Task: estimate the DFT (r2SCAN) result for monoclinic Li5RuO4 in C2/m.
Answer: unit cell volume 199.5 Å³ and number of atoms in the cell 20

Task: estimate the DFT (r2SCAN) result for orthorhombic In5AlN3Sb3 in Amm2.
Answer: unit cell volume (24 atoms) 501.5 Å³

Task: estimate the hybrid DFT (HSE06) result for cubic MgInF3 in Pm-3m.
Answer: unit cell volume (5 atoms) 68.95 Å³

Task: estimate the r2SCAN+D3(BJ) result for monoclinic Zr4S3Se4Te in Cm.
Answer: unit cell volume 604.8 Å³ and number of formula units Z 2

Q: What does DFT-PBEsol give for FeCo5Zn2 in I4/mmm?
A: The unit cell volume is 177.2 Å³ and the number of formula units Z is 2.

Q: What does SevenNet-l3i5 (machine-learned potential) give for RbPdF6 in R-3m?
A: The unit cell volume (hexagonal axes, Z = 3) is 397.7 Å³.

Q: What does PET-OMat-S (machine-learned potential) give for orthorhombic Ni5Sb in Cmmm?
A: The unit cell volume (Z = 2) is 145.6 Å³ and the volume per atom is 12.14 Å³.

Q: What does DFT (r2SCAN) give for TiV2Mo5 in I4/mmm?
A: The unit cell volume (Z = 2) is 238.9 Å³ and the volume per atom is 14.93 Å³.

Task: estimate the HSE06+D3 result for monoclinic ScIn(NH2)S2Cl in P2_1/m.
Answer: unit cell volume 260.2 Å³, number of formula units Z 2 and volume per atom 16.26 Å³

Q: What does DFT (r2SCAN) give for cubic MgLa3O in Pm-3m?
A: The unit cell volume (5 atoms) is 134.4 Å³ and the volume per atom is 26.89 Å³.

Task: estimate the rVV10 result for trigonal SrGe2.
Answer: unit cell volume 79.35 Å³ and number of formula units Z 1

Task: estimate the DFT (r2SCAN) result for tetragonal Sm3MgMn4Si4 in P4mm.
Answer: unit cell volume (12 atoms) 233.8 Å³

Task: estimate the PET-OMat-S (machine-learned potential) result for tetragonal KNaHgTe2 in I-4m2.
Answer: unit cell volume (10 atoms) 347.6 Å³

Task: estimate the DFT (r2SCAN) result for orthorhombic Au4AgIn in Cmmm.
Answer: unit cell volume 218.7 Å³, number of atoms in the cell 12 and volume per atom 18.23 Å³

Task: estimate the PET-OMat-S (machine-learned potential) result for Ca3NbN3 in Cmcm.
Answer: unit cell volume 484.7 Å³ and number of formula units Z 4

Task: estimate the PBE+D3(BJ) result for monoclinic MoReS2Se2 in Cm.
Answer: unit cell volume 217.8 Å³ and number of atoms in the cell 12

Q: What does GFN1-xTB (tight binding) give for triclinic Mo6PbSe4S4 in P-1?
A: The unit cell volume (15 atoms) is 315.4 Å³.

Q: What does DFT-PBEsol give for orthorhombic RuCoIr2Si8 in Cmmm?
A: The unit cell volume (24 atoms) is 346.9 Å³ and the volume per atom is 14.45 Å³.

Task: estimate the WC result for ZnO.
Answer: unit cell volume (4 atoms) 47.40 Å³

Q: What does DFT-PBE give for cubic Laves phase LaRu2?
A: The unit cell volume is 459.2 Å³, the number of atoms in the cell is 24 and the volume per atom is 19.14 Å³.

Q: What does DFT (r2SCAN) give for hexagonal Sr2Y2CP2 in P6_3/mmc?
A: The unit cell volume is 382.5 Å³ and the number of atoms in the cell is 14.

Q: What does SevenNet-0 (machine-learned potential) give for tetragonal Sc2MnAg in P4/mmm?
A: The unit cell volume is 75.72 Å³, the number of formula units Z is 1 and the volume per atom is 18.93 Å³.

Task: estimate the r2SCAN+rVV10 result for monoclinic TlCdFCl2 in P2_1/m.
Answer: unit cell volume 241.6 Å³ and number of formula units Z 2

Task: estimate the PET-OMAD-S+D3(BJ) (machine-learned potential) result for monoclinic In3Ga3SeTe5 in Cm.
Answer: unit cell volume (24 atoms) 692.5 Å³